Simulation summary

## Pd6Au5Ag (space group P2/m)
EAM (force field) results
unit-cell volume: 189.5 Å³
number of formula units Z: 1

## MgCu₄Si (space group F4̄3m)
r²SCAN results
unit-cell volume (24 atoms): 313.4 Å³

## Co6H (space group P-31m)
r²SCAN results
unit-cell volume: 65.87 Å³
number of formula units Z: 1
volume per atom: 9.410 Å³

## Na4TlCl4Br (space group R-3m)
PET-OMAD-S (machine-learned potential) results
unit-cell volume (hexagonal axes): 738.9 Å³
number of atoms in the cell: 30
volume per atom: 24.63 Å³

## RbKPd2F6 (space group Fm-3m)
r²SCAN results
unit-cell volume (40 atoms): 628.4 Å³
volume per atom: 15.71 Å³

## CaSbO2I (space group P21/m)
r²SCANh results
unit-cell volume: 221.4 Å³
number of atoms in the cell: 10

## TiNbCo₄ (space group Pmma)
PBEsol results
unit-cell volume: 143.8 Å³
number of atoms in the cell: 12

## Cd₂SbI (space group I4̄2d)
r²SCAN+rVV10 results
unit-cell volume: 593.6 Å³
number of formula units Z: 4

## MgV₂O₄ (space group I4₁/amd)
PBEsol results
unit-cell volume: 288.4 Å³
number of atoms in the cell: 28

## Pd₂Cu₂Zn (space group I4/mmm)
HSE06 results
unit-cell volume (10 atoms): 134.5 Å³
volume per atom: 13.45 Å³

## BiNbO4 (space group Cmc21)
SevenNet-0 (machine-learned potential) results
unit-cell volume: 349.3 Å³
number of atoms in the cell: 24

## melilite-type Sr₂CuSi₂O₇
PBEsol results
unit-cell volume: 330.4 Å³
number of atoms in the cell: 24
volume per atom: 13.77 Å³